{"formula": "intermetallic LiGdSn", "sg": "P63mc, No. 186", "xc": "r2SCAN", "energy above the convex hull [meV per atom]": 0.0, "cohesive energy per atom [eV atom⁻¹]": 3.68, "density of states at the Fermi energy [per eV per atom]": 0.13, "bare Sommerfeld coefficient [mJ/(mol K²)]": 0.93, "density [g cm⁻³]": 6.58, "spin-orbit-corrected formation energy per atom [eV atom⁻¹]": -0.729}
{"formula": "intermetallic LaNi2Zn5", "sg": "Immm, No. 71", "xc": "r2SCAN", "energy above the convex hull [meV per atom]": 54, "cohesive energy per atom [eV atom⁻¹]": 2.86, "density of states at the Fermi energy [per eV per atom]": 0.52, "bare Sommerfeld coefficient [mJ/(mol K²)]": 9.84, "density [g cm⁻³]": 7.45}
{"formula": "SrHfO3", "sg": "Pnma", "measured": "heat capacity 103.9 J/(mol K) (300 K)", "xc": "r2SCAN, quasi-harmonic to first order, at constant pressure, with the electrons' part, if any", "constant-pressure heat capacity Cp at 300 K computed with the r2SCAN functional [J/(mol K)]": 103.5}
{"formula": "SrInN", "sg": "Cmcm", "xc": "PET-MAD, harmonic, at constant volume, on a structure that the potential relaxed and DFT didn't", "constant-volume heat capacity CV at 298 K (MLIP, harmonic approximation) [J/(mol K)]": 66.9}
{"formula": "SrPt5", "sg": "P6/mmm", "measured": "density 16.14 g/cm³ (Cu5Ca type)", "xc": "r2SCAN", "energy above the convex hull [meV per atom]": 0.0, "cohesive energy per atom [eV atom⁻¹]": 5.63, "density of states at the Fermi energy [per eV per atom]": 0.50, "bare Sommerfeld coefficient [mJ/(mol K²)]": 7.08, "density [g cm⁻³]": 15.75, "spin-orbit-corrected formation energy per atom [eV atom⁻¹]": -0.573}
{"formula": "intermetallic Hf8Fe2Pt", "sg": "C2/m, No. 12", "xc": "r2SCAN", "energy above the convex hull [meV per atom]": 144, "cohesive energy per atom [eV atom⁻¹]": 6.15, "density of states at the Fermi energy [per eV per atom]": 0.74, "bare Sommerfeld coefficient [mJ/(mol K²)]": 19.2, "density [g cm⁻³]": 13.49, "spin-orbit-corrected formation energy per atom [eV atom⁻¹]": -0.160}
{"formula": "Nb5Mo4Mn", "sg": "P4/mmm", "xc": "r2SCAN", "energy above the convex hull [meV per atom]": 32, "cohesive energy per atom [eV atom⁻¹]": 5.87, "density of states at the Fermi energy [per eV per atom]": 0.66, "bare Sommerfeld coefficient [mJ/(mol K²)]": 15.7, "density [g cm⁻³]": 9.11}
{"formula": "iron nickel iridium silicide (Fe4NiIrSi2)", "sg": "P-4m2, No. 115", "xc": "r2SCAN", "energy above the convex hull [meV per atom]": 31, "cohesive energy per atom [eV atom⁻¹]": 5.30, "density of states at the Fermi energy [per eV per atom]": 0.33, "bare Sommerfeld coefficient [mJ/(mol K²)]": 6.24, "density [g cm⁻³]": 9.42, "spin-orbit-corrected formation energy per atom [eV atom⁻¹]": -0.324}
{"formula": "scheelite-type rubidium perrhenate (RbReO4)", "measured": "standard entropy 167 J/(mol K) (298 K)", "xc": "r2SCAN", "lattice vibrational entropy at 50 K [J/(mol K)]": 33.6, "lattice vibrational entropy at 100 K [J/(mol K)]": 75.6, "lattice vibrational entropy at 200 K [J/(mol K)]": 135.6, "lattice vibrational entropy at 298 K [J/(mol K)]": 178.2, "lattice vibrational entropy at 600 K [J/(mol K)]": 266.4, "lattice vibrational entropy at 1000 K [J/(mol K)]": 337.8}
{"formula": "barium scandium oxide (Ba3Sc4O9)", "sg": "R-3, No. 148", "xc": "r2SCAN", "average atomic volume at 300 K [Å³/atom]": 14.59, "mass density at 300 K [g cm⁻³]": 5.23, "static bulk modulus B0 [GPa]": 132, "0 K bulk modulus [GPa]": 128, "300 K bulk modulus [GPa]": 126, "heat capacity at constant pressure (T = 300 K) [J/(mol K)]": 334}
{"formula": "intermetallic Fe4PtNi", "case": "slab model of the (110) surface, film thickness ~8 Å, plane indexed on the ordered lattice, Ru replacing the outermost Fe atoms", "xc": "PBEsol+DMFT", "Sommerfeld coefficient γ [mJ/(mol K²)]": 64.14}
{"formula": "Hf2VSi2Ge", "sg": "Cmmm", "xc": "PBEsol+DMFT", "Sommerfeld coefficient γ [mJ/(mol K²)]": 11.352}
{"formula": "niobyl phosphate (NbO(PO4))", "sg": "P4/n, No. 85", "xc": "r2SCAN", "lattice vibrational entropy at 50 K [J/(mol K)]": 5.6, "lattice vibrational entropy at 100 K [J/(mol K)]": 24.5, "lattice vibrational entropy at 200 K [J/(mol K)]": 70.0, "lattice vibrational entropy at 298 K [J/(mol K)]": 109.9, "lattice vibrational entropy at 600 K [J/(mol K)]": 203.7, "lattice vibrational entropy at 1000 K [J/(mol K)]": 284.9}
{"formula": "yttrium copper selenide (Y4CuSe3)", "sg": "Cmmm, No. 65", "xc": "r2SCAN", "energy above the convex hull [meV per atom]": 30, "cohesive energy per atom [eV atom⁻¹]": 5.08, "density of states at the Fermi energy [per eV per atom]": 0.61, "bare Sommerfeld coefficient [mJ/(mol K²)]": 11.52, "density [g cm⁻³]": 5.69}
{"formula": "intermetallic CaCu5", "sg": "P6/mmm, No. 191", "xc": "r2SCAN", "energy above the convex hull [meV per atom]": 0.0, "cohesive energy per atom [eV atom⁻¹]": 3.71, "density of states at the Fermi energy [per eV per atom]": 0.38, "bare Sommerfeld coefficient [mJ/(mol K²)]": 5.40, "density [g cm⁻³]": 6.72}
{"formula": "NbSb3O8", "sg": "Pc", "xc": "r2SCAN", "constant-volume heat capacity (Cv, 50 K) [J/(mol K)]": 38, "constant-volume heat capacity (Cv, 100 K) [J/(mol K)]": 98, "constant-volume heat capacity (Cv, 200 K) [J/(mol K)]": 185, "constant-volume heat capacity (Cv, 298 K) [J/(mol K)]": 230, "constant-volume heat capacity (Cv, 600 K) [J/(mol K)]": 277, "constant-volume heat capacity (Cv, 1000 K) [J/(mol K)]": 290}